First-principles data

crystal; space group; theory; remark; result
LaMgAuP2; P3m1, trigonal; r2SCAN with spin–orbit coupling; The undoped crystal's own electrons and holes change the coefficient by 10 μV/K or more up to 10¹⁸ per cm³ at 600 K and up to 10¹⁹ at 900 K, and the second set's often at heavier doping and lower temperature too. Those values hang on the gap, and on giving electrons and holes the same relaxation time. r2SCAN usually makes a gap too narrow. HSE06 gives these bands a gap of 0.81 eV; "undoped conductivity over relaxation time (a, 300 K) 4.9e-05 ×10¹⁸ per Ω m s; undoped conductivity over relaxation time (a, 600 K) 0.034 ×10¹⁸ per Ω m s; undoped conductivity over relaxation time (a, 900 K) 0.40 ×10¹⁸ per Ω m s; undoped conductivity over relaxation time (c, 300 K) 4.9e-05 ×10¹⁸ per Ω m s; undoped conductivity over relaxation time (c, 600 K) 0.031 ×10¹⁸ per Ω m s; undoped conductivity over relaxation time (c, 900 K) 0.33 ×10¹⁸ per Ω m s"
CuZn2AlSe4; I-42m; r2SCAN with spin–orbit coupling; -; undoped conductivity over relaxation time (900 K) 0.00093 ×10¹⁸ per Ω m s
beta-SnS; Cmcm; r2SCAN with spin–orbit coupling; The undoped crystal's own electrons and holes change the coefficient by 10 μV/K or more up to 10¹⁸ per cm³ at 600 K and up to 10¹⁹ at 900 K, and the second set's often at heavier doping and lower temperature too. Those values hang on the gap, and on giving electrons and holes the same relaxation time. r2SCAN usually makes a gap too narrow. HSE06 gives these bands a gap of 0.55 eV; "undoped conductivity over relaxation time (a, 300 K) 0.0023 ×10¹⁸ per Ω m s; undoped conductivity over relaxation time (a, 600 K) 0.12 ×10¹⁸ per Ω m s; undoped conductivity over relaxation time (a, 900 K) 0.60 ×10¹⁸ per Ω m s; undoped conductivity over relaxation time (b, 300 K) 0.0039 ×10¹⁸ per Ω m s; undoped conductivity over relaxation time (b, 600 K) 0.23 ×10¹⁸ per Ω m s; undoped conductivity over relaxation time (b, 900 K) 1.2 ×10¹⁸ per Ω m s"
YMgIn; P-62m, hexagonal; HSE06 with spin–orbit coupling; -; "undoped conductivity over relaxation time (300 K) 60 ×10¹⁸ per Ω m s; undoped conductivity over relaxation time (600 K) 60 ×10¹⁸ per Ω m s; undoped conductivity over relaxation time (900 K) 62 ×10¹⁸ per Ω m s"
Bi4O4Se3; Amm2, orthorhombic; HSE06 with spin–orbit coupling; -; "undoped conductivity over relaxation time (600 K) 0.0067 ×10¹⁸ per Ω m s; undoped conductivity over relaxation time (900 K) 0.11 ×10¹⁸ per Ω m s"
AgScCr2O8·2H2O; P-1, triclinic; r2SCAN with spin–orbit coupling; "The undoped crystal's own electrons and holes change the coefficient by 10 μV/K or more up to 10¹⁸ per cm³ at 900 K, and the second set's often at heavier doping and lower temperature too. Those values hang on the gap, and on giving electrons and holes the same relaxation time. r2SCAN usually makes a gap too narrow. HSE06 gives these bands a gap of 2.81 eV; The holes are so heavy that they may hop rather than move in bands, which the calculation assumes"; undoped conductivity over relaxation time (900 K) 0.00025 ×10¹⁸ per Ω m s
Ba5Sb2O2; P4/mmm, tetragonal; r2SCAN with spin–orbit coupling; The undoped crystal's own electrons and holes change the coefficient by 10 μV/K or more up to 10¹⁸ per cm³ at 600 K and up to 10¹⁹ at 900 K, and the second set's often at heavier doping and lower temperature too. Those values hang on the gap, and on giving electrons and holes the same relaxation time. r2SCAN usually makes a gap too narrow. HSE06 gives these bands a gap of 0.68 eV; "undoped conductivity over relaxation time (300 K) 0.00012 ×10¹⁸ per Ω m s; undoped conductivity over relaxation time (600 K) 0.027 ×10¹⁸ per Ω m s; undoped conductivity over relaxation time (900 K) 0.22 ×10¹⁸ per Ω m s"
LiYbAlF6; P-31c, trigonal; r2SCAN with spin–orbit coupling; "The undoped crystal's own electrons and holes change the coefficient by 10 μV/K or more up to 10²¹ per cm³ at 300 K, up to 10²¹ at 600 K and up to 10²¹ at 900 K, and the second set's often at heavier doping and lower temperature too. Those values, of which some even have their sign reversed, hang on the overlap, and on giving electrons and holes the same relaxation time. r2SCAN can close a real gap; The holes are so heavy that they may hop rather than move in bands, which the calculation assumes"; "undoped conductivity over relaxation time (300 K) 18 ×10¹⁸ per Ω m s; undoped conductivity over relaxation time (600 K) 28 ×10¹⁸ per Ω m s; undoped conductivity over relaxation time (900 K) 38 ×10¹⁸ per Ω m s"